{"formula": "B2AsSb", "sg": "P-4m2", "case": "ε_biax = -0.75% in the (001) plane", "xc": "DFT-PBEsol", "lattice strain perpendicular to the (001) planes [%]": 0.434}
{"formula": "GaYN2", "sg": "P-4m2", "case": "ε_biax = -2% in the (001) plane", "xc": "DFT-PBEsol", "lattice strain perpendicular to the (001) planes [%]": 2.610}
{"formula": "LiInO2 (lithium indium oxide)", "sg": "I4_1/amd", "case": "ε_biax = -1% in the (001) plane", "xc": "DFT-PBEsol", "lattice strain perpendicular to the (001) planes [%]": 1.753}
{"formula": "B3N2As", "sg": "I-4m2", "case": "-1.6% biaxial strain in the (001) plane", "xc": "DFT-PBEsol", "lattice strain perpendicular to the (001) planes [%]": 0.801}
{"formula": "K2PtBr4", "sg": "P4/mmm", "case": "-2% biaxial strain in the (001) plane", "xc": "DFT-r2SCAN", "lattice strain perpendicular to the (001) planes [%]": 1.306}